Calculated properties

orthorhombic Ta3Ru4Cu (Pmmm), ε_[001] = +3%, uniaxial by MACE-MPA-0 (machine-learned potential) (remark: without LO-TO splitting) → highest-frequency Γ mode without LO–TO splitting 220 1/cm
C15 NbCr2 (Fd-3m), ε_[001] = -1.6%, uniaxial by PET-OMat-S (machine-learned potential) (remark: without LO-TO splitting) → highest-frequency Γ mode without LO–TO splitting 393 1/cm